DFT results

| crystal | space group | case | method | result |
|---|---|---|---|---|
| Pt3P2 | R-3m | (21-31) surface | r2SCAN | specific surface energy 0.72 J/m^2 |
| RhCu3Al8 | C2 | +2.4% biaxial strain in the (001) plane | LDA | V/N 14.6 A^3/atom |
| Pb2RuZr6 | P-62m, no. 189 | - | r2SCAN | magnetization M 0.00 μB/atom |
| Li4BaSn4Te7 | P-3m1 | gap: HSE06, wavelength: 589, thickness: 30 | r2SCAN with independent particles and HSE06's gap, at long wavelengths | n(0) (IPA) 3.66; IPA birefringence Δn(0) in the static limit 0.229 |
| BaAl2Se4 | I422 | gap: HSE06, wavelength: 589, thickness: 500 | an independent-particle absorption spectrum (r2SCAN+rVV10, shifted to HSE06's gap) | calculated absorption onset relative to the band gap 0.12 eV; polarization anisotropy of the absorption onset 0.08 eV; linear absorption coefficient at a wavelength of 589 nm 0.00 per μm; theoretical maximum solar cell efficiency for a film 500 nm thick 0.0 %; n at 589 nm 2.31; optical birefringence at 589 nm 0.082 |
| SrHfF6 | Cmme | - | PBE | magnetization M 0.00 μB/atom |
| HfO6Rb2Te | Fm-3m, no. 225 | - | DD-r2SCANH with spin-orbit coupling | DD-r2SCANH minimum direct gap minus fundamental gap 0.05 eV |
| SnSiO4 | C2221 | Cl substituting for O (site 2 of 2), 12.5% Cl | r2SCAN | calculated maximum gap around the Fermi energy 1.410 eV; calculated HOMO-LUMO energy gap ΔEHL 0.862 eV |